Computed values

Task: estimate the WC result for Al1 B2 O6 Sr1 (space group R-3, No. 148) (at 8 GPa).
Answer: density of states within about 0.2 eV of the Fermi level 0.778 states/eV per atom

Q: What does r2SCAN give for molybdenum indium aluminum carbide (Mo₄InAlC₂) (space group P-6m2, No. 187)?
A: The unscreened plasma energy of free electrons is 4.66 eV, the least unscreened plasma energy over polarisations is 1.66 eV, the lowest plasmon is 19.25 eV, the sunlight absorbed by an opaque piece is 45 %, the daylight through a 10 nm film is 35 % and the width of hyperbolic range is 0.00 eV.

Task: estimate the PBEsol result for intermetallic Hf₄GaPb (space group I422, No. 97) (remark: without LO-TO splitting).
Answer: highest zone-center phonon frequency 241 cm⁻¹

Task: estimate the r2SCAN result for intermetallic Sc₄Ga₅Al (space group P4/m, No. 83).
Answer: electrons per atom (filled shells, Sc 3d) 1.8, band centre from the Fermi level (filled shells, Sc 3d) -1.63 eV, electrons per atom (filled shells, Ga 4s) 1.1, band centre from the Fermi level (filled shells, Ga 4s) -6.83 eV, electrons per atom (filled shells, Ga 4p) 2.5 and band centre from the Fermi level (filled shells, Ga 4p) -2.86 eV

Q: What does r2SCAN give for hafnium cadmium boride (Hf₂CdB₃) (space group P-3m1, No. 164)?
A: The formation energy is -0.8 eV per atom.

Task: estimate the r2SCAN result for hafnium nitride (Hf₄N₅) (space group I4/m, No. 87).
Answer: surface energy of the lowest termination of the easiest face at the N-rich limit 1.40 J/m² and work function of the lowest termination of the easiest face at the N-rich limit 2.75 eV

Q: What does BEEF-vdW give for W2Ru7Co (space group P3m1) (+4.5% shear strain between [1-100] and [0001])?
A: The net magnetic moment is 0.0 μB per atom.

Q: What does r2SCAN give for CaTiO₃ (calcium titanium trioxide) (space group P2₁/c, No. 14) (at 300 K)?
A: The frequency below which heat is carried (50%) is 70 cm-1 and the frequency below which heat is carried (90%) is 228 cm-1.

Task: estimate the HSE06 result for Mg on Si's site next to O on N's site in β-Si3N4 (space group P63/m) (remark: the host may rearrange around Mg_Si–O_N(-3)).
Answer: transition level above valence band (-1/-3) 5.51 eV and transition level below conduction band (-1/-3) 0.27 eV

Task: estimate the r²SCAN with HSE06 band edges result for a zinc-on-aluminum antisite defect in defect chalcopyrite zinc aluminum selenide (site 2b at 0 0 0.5) (remark: further charges may be stable).
Answer: zero phonon line (electron capture at charge 0) 2.46 eV, relaxation energy (electron capture at charge 0) 0.51 eV, mean phonon energy (electron capture at charge 0) 25 meV, lower bound on the Huang Rhys factor (electron capture at charge 0) 20.6, classical barrier to nonradiative capture (electron capture at charge 0) 1.86 eV and emission peak if radiative (electron capture at charge 0) 1.95 eV

Q: What does r2SCAN give for intermetallic YAg₂Sn₂ (space group I4/mmm, No. 139)?
A: The shear modulus is 24.1 GPa, the Young's modulus is 65.4 GPa, the Poisson ratio is 0.36, the density is 7.71 g/cm³, the hydrostatic bulk modulus is 75.6 GPa and the universal anisotropy index is 0.31.

Task: estimate the LDA result for Cl2 F1 Rb1 (space group P4/mmm, No. 123).
Answer: lowest optical phonon at the zone centre (negative if imaginary) 47.82 cm⁻¹, mean electronic relative permittivity 3.409, long-wavelength refractive index (mean over directions) 1.847 and birefringence (extraordinary less ordinary index) 0.887

Q: What does r²SCAN+rVV10 give for Mo4 Se5 Te3 (space group P3m1, No. 156)?
A: The lowest optical phonon at the zone centre (negative if imaginary) is 16.00 cm⁻¹.

Q: What does r²SCAN+rVV10 give for lanthanum bismuth arsenide (La₄BiAs₃) (space group Pmmm, No. 47)?
A: The states at the Fermi level is 0.045 per eV per atom.

Task: estimate the r2SCAN result for Li2ZrSe3 (space group C2/m).
Answer: electrons per atom (filled shells, Zr 4d) 2.6, electrons per atom (filled shells, Se 4p) 4.9 and band centre from the valence band top (filled shells, Se 4p) -2.15 eV

Task: estimate the r2SCAN result for Cu1 Ir1 Mg3 Y3 Zn1 (space group P-6, No. 174) (remark: metallic, and in good metals electrons carry most of the heat).
Answer: bulk over shear modulus 2.58, longitudinal sound speed 4.20 km/s, transverse sound speed 2.12 km/s, mean sound speed 2.38 km/s, Debye temperature 254 K and minimum lattice thermal conductivity 0.61 W/(m K)

Task: estimate the r²SCAN+SOC result for the (100) surface of hafnium gold nitride (HfAuN) (space group Pmmn, No. 59) (9.2 Å film).
Answer: work function 3.9 eV

Q: What does PBEsol give for cadmium mercury zinc selenide (Cd₃HgZn₂Se₆) (space group P1, No. 1)?
A: The longitudinal speed of sound in a polycrystal is 3.651 km/s, the transverse speed of sound in a polycrystal is 1.756 km/s and the elastic Debye temperature is 198.1 K.

Task: estimate the r²SCAN+rVV10 result for magnesium beryllium arsenide (Mg₅Be₇As₈) (space group P-42m, No. 111).
Answer: density 3.51 g/cm³, energy above competing phases 101 meV/atom and cohesive energy 3.43 eV/atom

Task: estimate the r²SCAN+rVV10 result for barium lanthanum manganese selenide (BaLaMnSe₃) (space group Cmcm, No. 63).
Answer: magnetisation 0.28 T and spin polarisation at Fermi level -85 %

Q: What does r2SCAN give for N_Si at the C49-TiSi₂(021)/Si(110) interface (1.19×10¹⁴ per cm²) (remark: another sort of site lies lower; the contact is strongly strained; the reference site may not be converged; a lone dopant may differ; an idealized interface; this method failed its lab check)?
A: The segregation energy (from the interior of Si) is -2.09 eV, the segregation energy (from the interior of C49-TiSi2) is -1.94 eV and the partition energy (inside C49-TiSi2 less inside Si) is -0.15 eV.

Task: estimate the r2SCAN result for intermetallic Pt₂Ga₂Al (space group P-3m1, No. 164).
Answer: formation energy -0.8 eV per atom

Task: estimate the r²SCAN+rVV10 result for mercury cadmium sulfide (Hg₂CdS₃) (space group Cc, No. 9).
Answer: net magnetic moment 0.0 μB per atom

Q: What does r2SCAN give for Ag3Au4Sn2 (space group P-1)?
A: The colour CIELAB (L*) is 87, the colour CIELAB (a*) is 0.00, the colour CIELAB (b*) is 4 and the colour CIELAB (C*) is 4.